First-principles data

* ordered Hg$_{0.25}$Cd$_{0.75}$Se (space group No. 215): r²SCAN+rVV10 energy above the hull (EAH) 9 meV per atom, E$_{coh}$ per atom 2.54 eV/atom, ρ$_{calc}$ 6.21 g/cm3, formation energy E$_f$ calculated with spin–orbit coupling (SOC) -0.600 eV/atom
* T-YTaO4 (space group I41/a), holes: HSE06 with spin–orbit coupling Seebeck coefficient (1e+18 cm⁻³ doping, 600 K) 804 μV/K, Seebeck coefficient (1e+19 cm⁻³ doping, 600 K) 606 μV/K, Seebeck coefficient (1e+20 cm⁻³ doping, 600 K) 408 μV/K, Seebeck coefficient (1e+21 cm⁻³ doping, 600 K) 213 μV/K
* CrNiIr$_6$ (space group No. 123): r2SCAN meta-GGA DOS at E$_F$ with SOC 0.83 per eV per atom, E$_{coh}$ with spin-orbit coupling 5.90 eV/atom
* NaYP4O12 (space group No. 14): r2SCAN meta-GGA electron DOS effective mass 0.57 m0, conduction band effective density of states N$_c$ at 300 K 1.1e+19 cm⁻³, energy separation to the next conduction band 0.39 eV, hole effective mass m$_p$* 8.0 m0, hole DOS effective mass 9.7 m0, N$_V$ (300 K) 7.6e+20 cm⁻³